{"compound": "film of Mg(0001) on BaNb4O6(100), fit 4", "method": "r²SCAN+rVV10", "W_sep [J/m2]": 1.55, "closest atomic contact across the interface [Å]": 2.07, "work function difference (Mg minus BaNb4O6) [eV]": 0.569}
{"compound": "I4/mmm WSi2(101) on R3m MoS2(0001)", "method": "r²SCAN+rVV10", "remark": "this method failed a lab check: work of separation", "W_sep [J/m2]": 0.39}
{"compound": "film of PbTe(110) on SrTiO3(110)", "method": "r²SCAN+rVV10", "W_sep [J/m2]": 0.72, "closest atomic contact across the interface [Å]": 2.33, "interface dipole potential step ΔV [eV]": 0.36}
{"compound": "I-42m Zr3GeO8(001) on I4/m XeIF7(001)", "method": "r²SCAN+rVV10", "W_sep [J/m2]": 0.17, "closest atomic contact across the interface [Å]": 2.50, "interface dipole potential step ΔV [eV]": 0.67}
{"compound": "film of La2Hf2O7(110) on ScPdSb(110)", "method": "r²SCAN+rVV10", "W_sep [J/m2]": 0.97, "closest atomic contact across the interface [Å]": 1.89, "interface dipole potential step ΔV [eV]": -1.15}
{"compound": "film of MoSe2(0001) on GeSe(100)", "method": "r²SCAN+rVV10", "W_sep [J/m2]": 0.389, "closest atomic contact across the interface [Å]": 3.45, "interface dipole potential step ΔV [eV]": 0.0285}
{"compound": "Fm-3m Rb2S(110) on P4/nmm BiOF(001)", "method": "r²SCAN+rVV10", "W_sep [J/m2]": 0.50, "closest atomic contact across the interface [Å]": 2.61, "interface dipole potential step ΔV [eV]": -1.65}
{"compound": "film of PdTe2(0001) on NiS(02-21)", "method": "r²SCAN+rVV10", "W_sep [J/m2]": 0.86, "closest atomic contact across the interface [Å]": 2.47, "work function difference (PdTe2 minus NiS) [eV]": -0.46}
{"compound": "film of YZn(111) on Y5Si3(0001)", "method": "r²SCAN+rVV10", "W_sep [J/m2]": 2.63, "closest atomic contact across the interface [Å]": 2.86, "work function difference (YZn minus Y5Si3) [eV]": 1.41}
{"compound": "film of Si(100) on cubic SrZrO3(100)", "method": "r²SCAN+rVV10", "W_sep [J/m2]": 1.30, "closest atomic contact across the interface [Å]": 1.70, "interface dipole potential step ΔV [eV]": 3.32}
{"compound": "bilayer TiGeTe", "method": "r²SCAN+rVV10", "remark": "this method failed a lab check: work of separation", "work of separation W_sep [J/m2]": 0.46}
{"compound": "film of SiO2(101) (P41212) on Ba5Ta4O15(0001)", "method": "r²SCAN+rVV10", "W_sep [J/m2]": 0.391, "closest atomic contact across the interface [Å]": 2.51, "interface dipole potential step ΔV [eV]": 2.08}
{"compound": "P63cm YInO3(10-10) on C2/c Lu2SiO5(10-1)", "method": "r²SCAN+rVV10", "W_sep [J/m2]": 2.31, "closest atomic contact across the interface [Å]": 2.14, "interface dipole potential step ΔV [eV]": -1.63}
{"compound": "film of fcc Co(110) on cubic HfO2(110)", "method": "r²SCAN+rVV10", "remark": "this method failed a lab check: work of separation", "W_sep [J/m2]": 2.40}
{"compound": "P43212 ZnP2(001) on Fm-3m ZrO2(110)", "method": "r²SCAN+rVV10", "W_sep [J/m2]": 0.86, "closest atomic contact across the interface [Å]": 1.99, "interface dipole potential step ΔV [eV]": 1.47}
{"compound": "film of BiOCl(001) on rhombohedral MoS2(0001)", "method": "r²SCAN+rVV10", "W_sep [J/m2]": 0.266, "closest atomic contact across the interface [Å]": 3.42, "interface dipole potential step ΔV [eV]": -0.0954}
{"compound": "film of ScSe(100) on Nb3Si(120)", "method": "r²SCAN+rVV10", "W_sep [J/m2]": 2.13, "closest atomic contact across the interface [Å]": 2.58, "work function difference (ScSe minus Nb3Si) [eV]": -1.02}
{"compound": "film of Ba3TiS5(001) on Sr3Sn2O7(100)", "method": "r²SCAN+rVV10", "W_sep [J/m2]": 0.57, "closest atomic contact across the interface [Å]": 2.63, "interface dipole potential step ΔV [eV]": 2.24}
{"compound": "film of fcc Co(111) on hexagonal Si3N4(0001)", "method": "r²SCAN+rVV10", "remark": "this method failed a lab check: work of separation", "W_sep [J/m2]": 2.95}
{"compound": "Pnma LaGaO3(110) on P42/m La2Pd2O5(110)", "method": "r²SCAN+rVV10", "W_sep [J/m2]": 1.70, "closest atomic contact across the interface [Å]": 2.37, "interface dipole potential step ΔV [eV]": 0.399}
{"compound": "film of HoMg(110) on Ca3SnO(110)", "method": "r²SCAN+rVV10", "remark": "this method failed a lab check: work of separation", "W_sep [J/m2]": 1.01}
{"compound": "film of LiI(100) on SrCaGe(001), fit 2", "method": "r²SCAN+rVV10", "W_sep [J/m2]": 0.590, "closest atomic contact across the interface [Å]": 2.53, "interface dipole potential step ΔV [eV]": -0.166}
{"compound": "film of NaCl(100) on AgScSe2(10-12), fit 2", "method": "r²SCAN+rVV10", "W_sep [J/m2]": 0.451, "closest atomic contact across the interface [Å]": 2.75, "interface dipole potential step ΔV [eV]": -1.20}
{"compound": "film of Sc5Si3(0001) on TaAs2(100)", "method": "r²SCAN+rVV10", "W_sep [J/m2]": 2.93, "closest atomic contact across the interface [Å]": 2.48, "work function difference (Sc5Si3 minus TaAs2) [eV]": -2.49}